crystal, method, remark, result
rhombohedral BaTiO3(11-20) grown on Sc2Te3(001), r2SCAN+rVV10, -, work of separation 1.29 J/m²; shortest distance across 1.90 Å; interface dipole -0.77 eV
Sb2Te(0001) grown on KLuS2(10-11), r2SCAN+rVV10, this method failed a lab check: work of separation, work of separation 0.24 J/m²
"Fm-3m Pt(100) on Fd-3m MgSc2S4(100), fit 2", r2SCAN+rVV10, this method failed a lab check: work of separation, work of separation 2.21 J/m²
Fm-3m CaF2(111) on I41/amd HfSiO4(100), r2SCAN+rVV10, -, work of separation 1.25 J/m²; shortest distance across 2.03 Å; interface dipole -0.739 eV